Computed values

formula  space group  theory  remark  result
Y5Sc4In4  #87  r2SCAN  -  net moment 0.00 μB/formula unit
Cr3SbO6  #13  r2SCAN+U  -  magnetic moment per formula unit 0.00 μB
Ga3Al2O6(AsO4)  #148  r2SCAN  -  net moment per formula unit 0.00 μB
NbV2Sn6  #21  revTPSS  another spin order may be lower  magnetic moment 2.48 μB per formula unit
LuB2C  #127  r2SCAN  -  magnetic moment 0.00 μB per formula unit
HgCd4Se5  #156  r2SCAN+rVV10  -  magnetic moment 0.00 μB per formula unit
ZrCo5  #216  LAK  -  net magnetic moment 8.20 μB per formula unit
Sc4Zr4Pt7Cu  #215  PBEsol  -  net moment 0.00 μB per formula unit
La6ZrO12  #148  r2SCAN  -  total spin moment per formula unit 2.00 μB
TiMnFe  #74  r2SCAN  -  total magnetic moment 3.19 μB per formula unit
Rb2Pb3O7  #5  r2SCAN+rVV10  -  magnetic moment per formula unit 0.00 μB
WPt2Co  #65  HISS  another spin order may be lower  magnetic moment per formula unit 2.44 μB
Rb2CoCl6  Fm-3m  r2SCAN+U  the magnetic order is undecided  total spin moment per formula unit 1.0 μB
MnGa2S4  #82  M05-2X  other calculations of this phase find no net moment  net moment per formula unit 5.00 μB
FeRh2Pt3  #156  optPBE-vdW  another spin order may be lower  net moment per formula unit 2.60 μB
Y2C  Cmcm  r2SCAN  -  magnetic moment 0.14 μB per formula unit
MnSiN2  #166  r2SCAN  not the ground state  total spin moment per formula unit 0.00 μB
RhTaO4  #13  HSEsol  -  net moment 0.00 μB per formula unit
Zr2CrRh  #65  r2SCAN  another spin order may be lower  magnetic moment 1.29 μB per formula unit
NaBr2  #12  r2SCAN  -  magnetic moment 0.00 μB/formula unit
CsSmO2  P63/mmc  r2SCAN  4f moments left out  magnetic moment per formula unit 0.00 μB
SrPd2P2  #123  r2SCAN  -  magnetic moment 0.00 μB per formula unit
SrIrSiN  #129  r2SCAN  -  net magnetic moment 0.00 μB/formula unit
Fe2Pd5Pt5  #12  r2SCAN  -  total spin moment 10.33 μB per formula unit
LiYGe  #189  PBEsol  -  total spin moment per formula unit 0.00 μB
Ti3CdB4  P-6m2  r2SCAN  -  magnetic moment 0.00 μB/formula unit
BiAs3O6  Pc  r2SCAN  -  total magnetic moment per formula unit 0.00 μB
BaAg2VS4  #23  LDA  -  net magnetic moment 1.01 μB per formula unit
MnNi  #123  PBEsol  in its own antiferromagnetic order  net moment 0.00 μB per formula unit
ScTiPt2  #11  r2SCAN  -  total magnetic moment per formula unit 0.00 μB
Rb3DyV2O8  P-3m1  r2SCAN  4f moments left out  magnetic moment per formula unit 0.00 μB
CsKAs  #194  r2SCAN+rVV10  -  magnetic moment 0.00 μB/formula unit